Simulation summary

Q: What does HSEsol give for ordered SrZr0.75Hf0.25O3 (P4/mmm, no. 123) (at a pressure of 2 GPa)?
A: The calculated band gap is 4.85 eV.